formula; space group; case; theory; remark; result
tantalum nitride (10-10) [P-6m2] on indium oxide (110); -; -; r²SCAN+rVV10; -; "d_min (film–substrate) 1.85 Å; interface dipole potential step ΔV 1.47 eV"
ordered zinc-blende SiGe; -; Ni_i migration, neutral charge state; RPA+ on HSE06's orbitals; -; energy barrier for migration in three dimensions 0.32 eV
BaSr4Ti5O15; P4/mmm; -; DFT (r2SCAN); -; "n-type DOS effective mass 2.2 m0; effective density of states in the conduction band at room temperature 7.9e+19 per cm³; energy separation between the two lowest conduction bands 0.00 eV; valence-band hole effective mass 2.1 m0; hole density-of-states effective mass 5.1 m0; effective density of states for holes at room temperature 2.9e+20 per cm³"
Ag2TlPO4; I222, no. 23; -; hybrid DFT (HSE06); -; calculated band gap 2.79 eV
calcium pyrovanadate; C2/m, no. 12; Ni atom occupying a vanadium lattice site; r²SCAN with HSE06 band edges; -; "trap level Et − Ev (+1/0) 1.29 eV; trap depth Ec − Et (+1/0) 3.49 eV; trap level Et − Ev (0/−1) 2.07 eV; trap depth Ec − Et (0/−1) 2.71 eV"
SbO2(OH); Fdd2; -; DFT (r2SCAN); -; "modulus of rigidity (G) 64 GPa; modulus of elasticity in tension 158 GPa"
Pd3B; Pnma, no. 62; -; DFT (r2SCAN); metallic, and in good metals electrons carry most of the heat; "electronic thermal conductivity κe at room temperature estimated using the Wiedemann-Franz law 50 W/mK; bulk-to-shear modulus ratio 3.46; longitudinal sound velocity vL 4.96 km/s; sound velocity vT (shear mode) 2.26 km/s; mean sound speed 2.55 km/s; Debye characteristic temperature 326 K; minimum lattice thermal conductivity κ_min 0.97 W/mK"
Ca2LiGe2; C2/m, no. 12; -; DFT (r2SCAN); -; "theoretical density 3.36 g/cm³; energy above the convex hull of competing phases 20 meV per atom; cohesive energy 3.34 eV per atom; DOS at the Fermi level 0.37 per eV per atom"
Sc0.1In0.9NbO4; P2/c; random alloy; DFT (r2SCAN); -; volume per atom 12.1 A^3/atom
ScRu2Be2; P4/mbm; -; DFT (r2SCAN); -; "energy above the convex hull 2 meV per atom; cohesive energy 5.32 eV per atom; theoretical density 7.16 g/cm³"
Sr3Ga3N5; P-1; -; DFT (r2SCAN); -; "elastic modulus c45 7.8 GPa; elastic modulus c46 -16.5 GPa; elastic modulus c56 -6.8 GPa"
tetrapalladium sulfide (001)/dysprosium oxide (110) Schottky contact; -; -; r²SCAN+rVV10 with HSE06 band edges; "this method failed a lab check: a barrier's change between two metals on one substrate; 4f levels left out"; "barrier height ΦBn 2.76 eV; barrier height ΦBp 2.73 eV"
amorphous Ge19Se73S8; -; -; r²SCAN+rVV10; a learned potential made the glass; "density (d) 4.010 g/cm³; modulus of elasticity in tension 12.768 GPa; average CN 2.377; average bond length 2.353 Å; energy of formation -0.089 eV per atom"
Li6NI3; Fm-3m, no. 225; -; diffusion Monte Carlo on cohesion (with LDA's fixed nodes, against r²SCAN); -; DMC correction to the cohesive energy 0.07 eV per atom
GeNb4Se8; P63/mmc, no. 194; -; DFT (r2SCAN); -; "volume-normalised absorption cross-section of a small spherical particle in water over 400–700 nm 6.8 μm²/μm³; volume-normalised absorption cross-section of a small spherical particle in water over 700–1350 nm 1.3 μm²/μm³"
Co2Si-structured dinickel silicide (100) covered by potassium (110); -; -; r²SCAN+rVV10; -; "work of interfacial separation per unit area 1.21 J m⁻²; interfacial work of adhesion (bounded above by 2γ of the metal) 0.26 J m⁻²; contact angle 0 degrees; interfacial distance 2.05 Å"